Computed values

LiNbO3-type zinc metatitanate [R3c, #161]
functional: rigid-ion Morse (force field)
relative energy taking the R-3 atomic ordering with 25% unlike-species pairs as zero: -53.42 meV per atom